ClO<sub>4</sub>Y<sub>3</sub> [#63] by r2SCAN -> convex hull distance ΔE<sub>hull</sub> 13 meV/atom, cohesive energy (E<sub>coh</sub>) 6.83 eV/atom, density ρ 4.48 g/cm^3